r2SCAN predicts that Zr₄RhH₁₂ (Im3̄m) has a magnetic moment of 0.00 μ_B/atom.
r2SCAN gives filled skutterudite CeRu₄As₁₂ a magnetic moment of 0.00 μ_B/atom.